Computed values

Within r2SCAN+U, Sr2CrSbO6 [C2/m] is found to have a unit-cell volume (Z = 2) of 245.0 Å³ and a volume per atom of 12.25 Å³.

Within DFT (LDA), Al₂CO [#187] is found to have a unit-cell volume of 40.59 Å³ and a number of formula units Z of 1.